{"formula": "Ga1 In1 Rh4 Sc2", "sg": "P4/mmm", "xc": "r2SCAN", "plasma energy [eV]": 3.0, "root mean square Fermi speed [×10⁶ m/s]": 0.61, "states of both spins at Fermi level [per eV per atom]": 0.14, "electron phonon coupling lambda": 0.07, "transport electron phonon coupling": 0.07, "phonon energy below which half of the transport coupling lies [meV]": 18}
{"formula": "Sn3 Sr2 Zn1", "sg": "P6₃/mmc", "xc": "PBEsol + spin-orbit coupling", "plasma energy [eV]": 1.5, "root mean square Fermi speed [×10⁶ m/s]": 0.43, "coupling weighted logarithmic mean phonon energy [meV]": 8.6, "coupling weighted root mean square phonon energy [meV]": 11, "lambda times mean square phonon energy [meV²]": 22, "phonon energy below which half of lambda lies [meV]": 8.5}